{"formula": "Ti2FeCoPt2Al2", "sg": "No. 115", "xc": "r²SCAN", "elastic constant C11 [GPa]": 317, "elastic constant C12 [GPa]": 87.1, "elastic constant C13 [GPa]": 147, "elastic constant C33 [GPa]": 253, "elastic constant C44 [GPa]": 117, "elastic constant C66 [GPa]": 55.8}
{"formula": "thallium antimony telluride", "sg": "No. 166", "xc": "r2SCAN+rVV10", "elastic constant C11 [GPa]": 71.4, "elastic constant C12 [GPa]": 16.4, "elastic constant C13 [GPa]": 26.3, "elastic constant C33 [GPa]": 44.7, "elastic constant C44 [GPa]": 32.7, "elastic constant C14 [GPa]": 18.1}
{"formula": "TaCo2Ir", "sg": "No. 123", "xc": "r²SCAN", "elastic constant C11 [GPa]": 386, "elastic constant C12 [GPa]": 261, "elastic constant C13 [GPa]": 188, "elastic constant C33 [GPa]": 333, "elastic constant C44 [GPa]": 193, "elastic constant C66 [GPa]": 184}
{"formula": "ScHf2Zn3", "sg": "No. 123", "xc": "r²SCAN", "elastic constant C11 [GPa]": 139, "elastic constant C12 [GPa]": 92.7, "elastic constant C13 [GPa]": 94.3, "elastic constant C33 [GPa]": 138, "elastic constant C44 [GPa]": 83.9, "elastic constant C66 [GPa]": 82.6}
{"formula": "La5Ga2Te2", "sg": "No. 64", "xc": "r2SCAN+rVV10", "elastic constant C11 [GPa]": 91.7, "elastic constant C12 [GPa]": 32.2, "elastic constant C13 [GPa]": 31.9, "elastic constant C22 [GPa]": 86.5, "elastic constant C23 [GPa]": 37.4, "elastic constant C33 [GPa]": 84.0}
{"formula": "La5YSe6", "sg": "No. 12", "xc": "r2SCAN+rVV10", "elastic constant C46 [GPa]": 32.2}
{"formula": "K2CoP4O12", "sg": "No. 9", "xc": "r2SCAN+U", "elastic constant C46 [GPa]": 1.9}
{"formula": "Y3GaC", "sg": "No. 74", "xc": "r²SCAN", "elastic constant C44 [GPa]": 53.4, "elastic constant C55 [GPa]": 59.1, "elastic constant C66 [GPa]": 58.9}
{"formula": "ordered Hf0.5Zr0.5Ir", "sg": "No. 63", "xc": "r²SCAN", "elastic constant C44 [GPa]": 107, "elastic constant C55 [GPa]": 101, "elastic constant C66 [GPa]": 60.3}
{"formula": "NiSi2", "sg": "Cmce", "xc": "r²SCAN", "elastic constant C44 [GPa]": 87.5, "elastic constant C55 [GPa]": 74.3, "elastic constant C66 [GPa]": 69.9}
{"formula": "PdTaF6", "sg": "No. 12", "xc": "r2SCAN+rVV10", "elastic constant C46 [GPa]": -13.0}
{"formula": "Na2SbB3O8", "sg": "No. 14", "xc": "r²SCAN", "elastic constant C11 [GPa]": 208, "elastic constant C12 [GPa]": 28.7, "elastic constant C13 [GPa]": 8.0, "elastic constant C22 [GPa]": 118, "elastic constant C23 [GPa]": 24.6, "elastic constant C33 [GPa]": 72.2}